Computed values

Formula & Space group & Theory & Result \\
\hline
Cu3Ti & Pmmn & MACE-MPA-0 (machine-learned potential) & unit cell volume 105.0 Å³; number of formula units Z 2 \\
cadmium lead fluoride (CdPbF$_{6}$) & R$\bar{3}$ & PBEsol & cell volume V (hexagonal axes, Z = 3) 293.4 Å³; volume per atom 12.22 Å³ \\
tin silicide (Sn$_{7}$Si$_{5}$) & Pm & PBEsol & conventional cell volume 331.8 Å³; number of atoms in the cell 12; volume per atom 27.65 Å³ \\
La-Au-In-Ga compound LaAuInGa$_{2}$ & Imm2 & PET-MAD-S 1.6 (machine-learned potential) & unit cell volume 219.8 Å³; number of atoms in the cell 10; volume per atom 21.98 Å³ \\
ordered Cd$_{0.5}$Zn$_{0.5}$SnAs$_{2}$ & I$\bar{4}$ & MACE-MPA-0 (machine-learned potential) & unit cell volume (16 atoms) 444.3 Å³ \\
Al-Mo compound Al$_{2}$Mo$_{5}$ & R$\bar{3}$m & MS0 & unit cell volume (hexagonal axes, Z = 3) 322.7 Å³ \\
TaTi2W4Cr & C2/m & r²SCAN & volume of the conventional unit cell (16 atoms) 250.0 Å³ \\
Sb2S3 & C2/m & SevenNet-0+D3(BJ) (machine-learned potential) & unit cell volume 461.8 Å³; number of formula units Z 4; volume per atom 23.09 Å³ \\
Hf-Ag-Pd-Cu compound Hf$_{4}$Ag$_{3}$PdCu$_{4}$ & Pmm2 & PET-MAD-S 1.6 (machine-learned potential) & cell volume V (Z = 1) 198.6 Å³ \\
yttrium rhodium germanide (Y$_{2}$Rh$_{3}$Ge$_{5}$) & Ibam & r²SCAN & cell volume (Z = 4) 709.2 Å³ \\
ordered Cd$_{0.5}$Zn$_{0.5}$S & P3m1 & LDA & volume of the unit cell 257.3 Å³; number of atoms in the cell 12 \\
KSr3Ti2Ta2O12 & P4/mmm & r²SCAN & unit cell volume (Z = 1) 249.4 Å³ \\
ScOI & Pmmn & rev-vdW-DF2 & unit-cell volume 138.1 Å³; number of formula units Z 2; volume per atom 23.01 Å³ \\
thallium gallium telluride (TlGaTe$_{2}$) & I4/mcm & PET-OMAD-S (machine-learned potential) & volume of the conventional unit cell 470.7 Å³; number of atoms in the cell 16; volume per atom 29.42 Å³ \\
CaMg4In5 & P4/mmm & r²SCAN & unit cell volume 239.3 Å³; number of formula units Z 1 \\
SnCd$_{5}$SeTe$_{5}$ & Pm & r²SCAN & volume of the conventional unit cell 387.3 Å³; number of formula units Z 1 \\
zirconium tantalum carbide (ZrTaC$_{2}$) & R$\bar{3}$m & SevenNet-0 (machine-learned potential) & cell volume (hexagonal axes) 145.2 Å³; number of formula units Z 3 \\
C$_{15}$H$_{11}$BrO$_{3}$S & P$\bar{1}$ & r2SCAN+rVV10 & unit cell volume (62 atoms) 645.4 Å³ \\
cesium yttrium sulfide (CsYS$_{2}$) & R$\bar{3}$m & SCAN & unit cell volume (hexagonal axes, 12 atoms) 347.8 Å³ \\
manganese iron nickel oxide (MnFeNiO$_{4}$) & Imma & CHGNet 0.3.0 (machine-learned potential) & unit cell volume 304.8 Å³; number of atoms in the cell 28 \\
BaCaHf2O6 & P4/mmm & CHGNet 0.3.0 (machine-learned potential) & volume of the unit cell 143.3 Å³; number of atoms in the cell 10 \\
zinc vanadium iron oxide (Zn$_{2}$V$_{3}$FeO$_{8}$) & C2/m & PBE+U & unit cell volume (Z = 2) 313.3 Å³ \\
protactinium iron platinum silicide (Pa$_{2}$FePt$_{3}$Si$_{4}$) & P$\bar{4}$m2 & r²SCAN & volume of the conventional unit cell 167.6 Å³; number of atoms in the cell 10; volume per atom 16.76 Å³ \\
Al$_{3}$As$_{2}$Sb & P3m1 & PET-OMAD-S (machine-learned potential) & volume of the unit cell 149.2 Å³; number of atoms in the cell 6 \\
gahnite (ZnAl$_{2}$O$_{4}$) & - & optB86b-vdW & volume of the unit cell 537.0 Å³; number of atoms in the cell 56 \\
manganese iron rhenium oxide (MnFe$_{2}$ReO$_{6}$) & R3 & r2SCAN+U & volume of the unit cell (hexagonal axes) 323.4 Å³; number of atoms in the cell 30 \\
Ru-Rh-Ga compound RuRhGa$_{2}$ & P4/mmm & PBEsol & unit cell volume 53.32 Å³; number of formula units Z 1 \\
Ti-Pd-Au compound Ti$_{2}$Pd$_{3}$Au$_{4}$ & C2/m & PET-MAD-S 1.6 (machine-learned potential) & volume of the unit cell 287.9 Å³; number of formula units Z 2; volume per atom 15.99 Å³ \\
CaYb(CN2)Br2 & Cm & r²SCAN & conventional cell volume 279.9 Å³; number of formula units Z 2 \\
rubidium oxide (Rb$_{2}$O) & P$\bar{3}$m1 & r2SCAN+rVV10 & cell volume V 311.0 Å³; number of formula units Z 4 \\
ordered Zn$_{0.6}$Hg$_{0.4}$S$_{0.2}$Te$_{0.8}$ & R3m & PET-OMat-S (machine-learned potential) & unit cell volume (hexagonal axes, 30 atoms) 914.9 Å³ \\
Mn4Ni3Cu8Au & P4/mmm & r²SCAN & unit-cell volume (Z = 1) 197.3 Å³ \\